DFT results

DFT-r2SCAN gives FeSr2N2 [No. 12] a C44 of 24.2 GPa, a C55 of 25.9 GPa, a C66 of 28.2 GPa, a C15 of 13.6 GPa, a C25 of -5.5 GPa and a C35 of 19.6 GPa.

DFT-r2SCAN gives PdCu2Ga2 [C2/m] a C46 of -8.3 GPa.

DFT-r2SCAN predicts that Al9Ag2La3 [No. 71] has a C11 of 148 GPa, a C12 of 51.3 GPa, a C13 of 40.8 GPa, a C22 of 114 GPa, a C23 of 58.2 GPa and a C33 of 128 GPa.

r2SCAN+rVV10 predicts that 1T-tantalum diselenide has a C11 of 149 GPa, a C12 of 26.9 GPa, a C13 of 13.7 GPa, a C33 of 47.6 GPa, a C44 of 14.8 GPa and a C14 of -5.8 GPa.

DFT-r2SCAN gives GaScS3 [No. 62] a C11 of 45.6 GPa, a C12 of 17.3 GPa, a C13 of 32.6 GPa, a C22 of 114 GPa, a C23 of 14.2 GPa and a C33 of 57.8 GPa.

r2SCAN+rVV10 predicts that BaGaN [Pmma] has a C11 of 184 GPa, a C12 of 4.8 GPa, a C13 of 18.4 GPa, a C22 of 73.5 GPa, a C23 of 17.5 GPa and a C33 of 75.2 GPa.

DFT-r2SCAN gives FeUB4 [No. 55] a C44 of 177 GPa, a C55 of 188 GPa and a C66 of 238 GPa.

DFT-r2SCAN gives SnY [No. 63] a C44 of 52.9 GPa, a C55 of 57.7 GPa and a C66 of 37.9 GPa.

DFT-r2SCAN predicts that Hf5B6 [No. 65] has a C44 of 203 GPa, a C55 of 221 GPa and a C66 of 204 GPa.

r2SCAN+rVV10 gives AgSb [No. 63] a C11 of 147 GPa, a C12 of 40.7 GPa, a C13 of 57.1 GPa, a C22 of 99.3 GPa, a C23 of 59.9 GPa and a C33 of 100 GPa.

DFT-r2SCAN gives PdIrRhTa [No. 47] a C44 of 169 GPa, a C55 of 178 GPa and a C66 of 180 GPa.

DFT-r2SCAN predicts that ZnGdAsO [No. 129] has a C11 of 191 GPa, a C12 of 37.8 GPa, a C13 of 43.3 GPa, a C33 of 116 GPa, a C44 of 25.9 GPa and a C66 of 44.4 GPa.

r2SCAN+U and HSE06 predicts that MgCr2O6 [Amm2] has a C11 of 210 GPa, a C12 of 31.8 GPa, a C13 of 24.2 GPa, a C22 of 141 GPa, a C23 of 48.2 GPa and a C33 of 80.4 GPa.

DFT-r2SCAN gives Al2Ru3Sc [No. 65] a C11 of 293 GPa, a C12 of 126 GPa, a C13 of 125 GPa, a C22 of 311 GPa, a C23 of 138 GPa and a C33 of 268 GPa.

DFT-r2SCAN gives Ga5Bi3O12 [No. 230] a C11 of 262 GPa, a C12 of 113 GPa and a C44 of 69.9 GPa.

DFT-r2SCAN gives ordered Sc3PSe0.5S1.5 [No. 12] a C46 of -10.1 GPa.

r2SCAN+U gives Fe4K14O13 [No. 14] a C46 of -1.6 GPa.

r2SCAN+U gives Co2K6O5 [No. 136] (remark: elastically unstable) a C11 of 55.2 GPa, a C12 of 30.4 GPa, a C13 of 28.9 GPa, a C33 of 91.8 GPa, a C44 of -2.2 GPa and a C66 of 24.2 GPa.

DFT-r2SCAN gives Sn5In4Mg4 [No. 87] (remark: elastically unstable) a C16 of -3.5 GPa.

DFT-r2SCAN predicts that K4SiO4 (potassium orthosilicate) [No. 14] has a C44 of 5.5 GPa, a C55 of 19.4 GPa, a C66 of 8.7 GPa, a C15 of -2.1 GPa, a C25 of -0.3 GPa and a C35 of -1.2 GPa.

DFT-r2SCAN gives NaIO3 (sodium iodate) [No. 62] a C44 of 37.7 GPa, a C55 of 19.3 GPa and a C66 of 16.4 GPa.

r2SCAN+rVV10 gives BaSb2F12 (barium hexafluoroantimonate) [No. 2] a C45 of 3.0 GPa, a C46 of -2.1 GPa and a C56 of -1.8 GPa.

DFT-r2SCAN gives SnCdF6 [No. 148] a C11 of 32.7 GPa, a C12 of -3.3 GPa, a C13 of 18.9 GPa, a C33 of 54.4 GPa, a C44 of 31.8 GPa and a C14 of -14.9 GPa.

DFT-r2SCAN gives GaPt2Sr2 [No. 71] a C44 of 23.8 GPa, a C55 of 25.4 GPa and a C66 of 43.5 GPa.

DFT-r2SCAN predicts that La2IrZn7 [P-4m2] has a C11 of 111 GPa, a C12 of 59.7 GPa, a C13 of 74.4 GPa, a C33 of 106 GPa, a C44 of 21.9 GPa and a C66 of 16.5 GPa.

DFT-r2SCAN gives Nb2Ta2C3 [No. 12] a C11 of 428 GPa, a C12 of 186 GPa, a C13 of 185 GPa, a C22 of 459 GPa, a C23 of 129 GPa and a C33 of 507 GPa.

r2SCAN+U gives Fe4As5O13 [No. 2] a C24 of 0.8 GPa, a C25 of 0.3 GPa, a C26 of 16.1 GPa, a C34 of 4.3 GPa, a C35 of -13.9 GPa and a C36 of -0.9 GPa.

DFT-r2SCAN gives Ga2AuBa8 [No. 12] a C46 of 0.7 GPa.

DFT-r2SCAN gives AlAgSr [No. 14] a C46 of 3.6 GPa.

r2SCAN+rVV10 predicts that As16Te3 [No. 166] has a C11 of 125 GPa, a C12 of 37.7 GPa, a C13 of 27.1 GPa, a C33 of 32.0 GPa, a C44 of 22.6 GPa and a C14 of 14.8 GPa.

DFT-r2SCAN predicts that Ru5Mn2Cr [No. 8] has a C44 of 128 GPa, a C55 of 89.5 GPa, a C66 of 98.8 GPa, a C15 of 0.1 GPa, a C25 of 2.7 GPa and a C35 of -4.1 GPa.

DFT-r2SCAN predicts that Al2CuPt3 [No. 123] has a C11 of 313 GPa, a C12 of 132 GPa, a C13 of 177 GPa, a C33 of 249 GPa, a C44 of 87.3 GPa and a C66 of 70.6 GPa.